With r2SCAN+rVV10, we obtain for CdMnIn4S8 (P-4) a mean field temperature of 24 K, a Curie Weiss temperature of -30 K, a magnon bandwidth of 2.8 meV and a fastest magnon speed of 2.3 km/s.

Calculations on Pb₅SnS₆ (C2/m) with r2SCAN+rVV10 yield a field gradient Vzz (Sn) of 0.34 ×10²¹ V/m² and a field gradient's asymmetry (Sn) of 0.01.

With r2SCAN with HSE06 band edges, we obtain for N on O's site in Pr2(HPO3)3·H2O (P21/c) (site 4e at 0.34 0.12 0.8, in equilibrium with the phases into which the crystal would decompose) a formation energy with Fermi level at valence band top (charge +1) of 1.13 eV, a formation energy with Fermi level at valence band top (charge 0) of 3.33 eV and a formation energy with Fermi level at valence band top (charge -1) of 6.65 eV.

Calculations on Ba₂Si (Pnma) (T = 600 K) with DFT-r2SCAN yield a frequency below which heat is carried (50%) of 29 cm-1 and a frequency below which heat is carried (90%) of 87 cm-1.

Calculations on BaMnP₂Se₈ (P3̄) with r2SCAN+rVV10 yield a log moment slope with log volume of 0.66 and a hydrostatic bulk modulus of 34.6 GPa.

With DFT-r2SCAN, we obtain for Na₄CeY₃S₈ (R3̄m) a field gradient Vzz (Y) of 1.76 ×10²¹ V/m² and a field gradient's asymmetry (Y) of 0.29.

Calculations on PbIn26N27 (F-43m) with r2SCANh yield a net moment of 0.00 μB per atom.

Calculations on La₂Ni₃IrSb₄ (P4̄m2) with DFT-r2SCAN yield a states at Fermi level with spin-orbit coupling of 0.53 per eV per atom.

Experimentally, Sb2OS2 (P-1) has a density of 4.68 g/cm³ (kermesite). With r2SCAN+rVV10, we obtain for kermesite (Sb₂OS₂) a shear modulus of 20.0 GPa, a Young's modulus of 47.4 GPa, a Poisson ratio of 0.19, a density of 4.83 g/cm³, a hydrostatic bulk modulus of 23.4 GPa and a universal anisotropy index of 2.5.

Calculations on V2Rh5Si (P4/mmm) with DFT-r2SCAN yield a volume of 13.3 Å³ per atom.

Calculations on CaPtGe (Imm2) with optB88-vdW (remark: doubtful: it includes the strain energy of another functional's geometry) yield an energy of formation of -0.97 eV per atom.

With DFT-r2SCAN, we obtain for RuSn₂ (I4/mcm) (T = 300 K) a frequency below which heat is carried (50%) of 53 cm-1 and a frequency below which heat is carried (90%) of 134 cm-1.

In experiments on KAgCO3 (phase not stated), the density is 3.769 g/cm³. With DFT-r2SCAN, we obtain for KAgCO₃ (Ibca) an energy above hull of 0.0 meV/atom, a cohesive energy of 4.73 eV/atom and a density of 4.00 g/cm³.

Calculations on LaSc₂Cu (P4/mmm) with DFT-r2SCAN yield a nearest neighbours (Sc–Cu) of 2.81 Å and a nearest neighbours (La–La) of 3.31 Å.

With r2SCAN+rVV10, we obtain for a Cr(110)/fluorite-type ThO₂(111) stack (remark: this method failed a lab check: a work of adhesion's change between two substrates) a work of separation of 1.71 J/m², a work of adhesion (at most twice the metal's surface energy) of 1.71 J/m² and a contact angle of 117 degrees.

With DFT-r2SCAN, we obtain for MnIrPd6 (Fm-3m) an interband ε2 (3 eV) of 13 and an interband ε2 (5 eV) of 5.0.

With DFT-r2SCAN, we obtain for CaIn₂F₈ (C2/m) a static permittivity of 7.4.

With DFT-r2SCAN, we obtain for the (110) surface of In2GeTe (I-42d) a surface ionization energy of 4.81 eV.

Calculations on Sc₂MgO (R3̄m) with DFT-r2SCAN yield a resistivity times mean free path along worst axis of 21.3 ×10⁻¹⁶ Ω m².

Calculations on K6CoSe4 (P63mc) with r2SCAN+rVV10 yield an isochoric specific heat at 298 K of 0.437 J/(g K).

Calculations on La2AgC2 (C2/c) with DFT-r2SCAN yield a reflectance (450 nm) of 31 %, a reflectance (550 nm) of 48 %, a reflectance (633 nm) of 52 % and a reflectance (650 nm) of 52 %.

With DFT-r2SCAN, we obtain for BaSrGaGe (Amm2) a mean Bader charge (Ba) of 1.15 e, a mean Bader charge (Sr) of 1.31 e, a mean Bader charge (Ga) of -1.01 e and a mean Bader charge (Ge) of -1.45 e.

Calculations on FeRh₄ZnGa₂ (P4/mmm) with DFT-r2SCAN yield a states at the Fermi level per eV per atom of its element (Fe 3d) of 0.20, a states at the Fermi level per eV per atom of its element (Rh 4d) of 0.16, a states at the Fermi level per eV per atom of its element (Zn 3d) of 0.009, a states at the Fermi level per eV per atom of its element (Ga 4s) of 0.021 and a states at the Fermi level per eV per atom of its element (Ga 4p) of 0.090.

Calculations on MnCo₂Pt₈ (C2/m) (under biaxial strain of -1% in the (100) plane) with DFT-PBEsol yield a density of states within about 0.4 eV of the Fermi level of 1.134 states/eV per atom, a spin polarisation near the Fermi level of -15.85 %, a largest spin moment on one atom of 3.509 μB, an energy relative to the unstrained cell of 3.030 meV/atom and a mean in-plane stress, positive in tension of -3.498 GPa.